| Crystal | Space group | Case | Method | Remark | Result |
|---|---|---|---|---|---|
| Pt4Pd3Sb | I4/mmm | (100)-oriented surface, film 6.0 angstroms in thickness | DFT-PBEsol | - | computed energy gap 0.00 eV |
| CoRhPt6 | P4/mmm | - | DFT (r2SCAN) | - | average interband ε₂ between 800 and 2500 nm 60 |
| Hf3Rh2IrGa3 | P-62m | - | DFT (r2SCAN) | - | zz component of the Rh electric-field-gradient tensor in its principal axis system 16.5 ×10²¹ V/m²; electric field gradient asymmetry η at the rhodium nucleus 0.00 |
| Mg2(SO3)(SO4) | P-1 | - | DFT (r2SCAN) | - | high-frequency edge of the phonon DOS 1299 cm^-1; frequency of the uppermost LO branch as q → 0 1299 cm^-1; mean vibrational frequency 481 cm^-1; ΘD from the first moment of the phonon DOS 924 K; widest phononic band gap 138 cm^-1; zero-point vibrational energy 89.5 meV atom⁻¹ |
| Cs4La3YS8 | R-3m | - | r2SCAN+rVV10 | - | formation energy per atom -2.18 eV atom⁻¹ |
| CaInAlCl4F2 | C2 | - | DFT (LDA) | - | electron effective mass 1.13 mₑ |
| LaRh6GeSi3 | P-6m2 | - | DFT (r2SCAN) | - | mean Bader charge on lanthanum atoms 1.58 e; mean Bader charge on rhodium atoms -0.60 e; mean Bader charge on germanium atoms 0.46 e; mean Bader charge on silicon atoms 0.52 e |
| Hf2Ni12P7 | P-6 | - | DFT (r2SCAN) | metallic, and in good metals electrons carry most of the heat | Pugh's ductility index (B/G) 2.66; speed of sound (longitudinal) 6.03 km/s; transverse sound velocity 3.02 km/s; vm 3.39 km/s; ΘD 445 K; glass limit of κ_lat 1.3 W/m·K |
| AgTi4S8 | R-3m | - | DFT (r2SCAN) | - | real part of the dielectric function at 633 nm 5.8; imaginary dielectric function ε2(633 nm) 8.8 |
| BaSrCa2Bi2O | I4mm | - | DFT (r2SCAN) | - | modulus of rigidity (Hill average) 27.81 GPa; Young's modulus (Voigt–Reuss–Hill average) 67.91 GPa; elastic stiffness constant C11 83.51 GPa; elastic stiffness constant C12 30.81 GPa; elastic stiffness constant C13 21.16 GPa |
| Cu12Au3Zn | P4/mmm | - | DFT (r2SCAN) | - | mean Bader charge on copper atoms 0.13 e; mean Bader charge on gold atoms -0.59 e; mean Bader charge on zinc atoms 0.24 e |
| Co4PtAl5 | P4/mmm | (001) in-plane biaxial strain of +1.6% | DFT-PBEsol | - | D(E) averaged from about 0.2 eV below to about 0.2 eV above EF 0.502 states/eV per atom; ΔE vs. the undeformed cell 5.105 meV atom⁻¹; average in-plane normal stress (+ tensile, − compressive) 4.005 GPa |
| Ag2SI4 | I4/m | - | DFT (r2SCAN) | - | formation energy per atom -0.19 eV atom⁻¹ |
| Rh2InSi | P4/mmm | - | DFT (r2SCAN) | - | mean Bader charge on rhodium atoms -0.79 e; mean Bader charge on indium atoms 0.53 e; mean Bader charge on silicon atoms 1.04 e |
| Y4P2SeS | P2/m | - | DFT (r2SCAN) | - | width of the photon-energy range with hyperbolic dispersion 0.00 eV; average interband ε₂ between 800 and 2500 nm 3.3 |
| Rb3Sb2Br9 | P21/c | bromine vacancy (VBr), Wyckoff 4e, x = 0.18, y = 0.7, z = 0.61, equilibrated with the competing phases the compound would decompose into | r2SCAN+rVV10 with HSE06 band edges | - | defect formation enthalpy with the Fermi energy at midgap 1.16 eV |
| Be2ZnSe3 | Cc | +1.2% biaxial strain in the (001) plane | hybrid DFT (HSE06) | - | computed minimum direct band gap 3.838 eV |
| Ag3HfCl8 | C222 | - | r2SCAN+rVV10 | - | transport spin polarization 0.0 % |
| AgRhF6 | P-1 | - | DFT (r2SCAN) | - | silver 4d occupation number per atom 9.4; mean energy of the filled silver 4d states measured from the valence band edge -2.34 eV; rhodium 4d occupation number per atom 6.6; mean energy of the filled rhodium 4d states measured from the valence band edge -3.71 eV; fluorine 2p occupation number per atom 5.5; mean energy of the filled fluorine 2p states measured from the valence band edge -3.99 eV |
| TiPN3 | Amm2 | at 300 K | DFT (r2SCAN) | - | size of cubic forces relative to harmonic forces in per cent for classical thermal motion 12; % of heat-carrying phonon scattering from 4ph processes 12; percentage contribution of tunneling to thermal conductivity 2 |
| Fe4O5F3 | P-1 | - | r2SCAN+U | - | average volume of iron atoms by Bader partitioning 7.5 Å³; average volume of oxygen atoms by Bader partitioning 12.6 Å³; average volume of fluorine atoms by Bader partitioning 11.8 Å³ |
| NaPtAlO4 | Imma | - | DFT (r2SCAN) | - | C44 86.1 GPa; C55 80.5 GPa; C66 35.9 GPa |
| Rh3IrPt4 | C2/m | - | DFT (r2SCAN) | - | N(EF) 1.51 per eV per atom |
| CaLa2Ni8Pt | R-3m | - | DFT (r2SCAN) | - | net spin moment 0.16 μ_B/atom |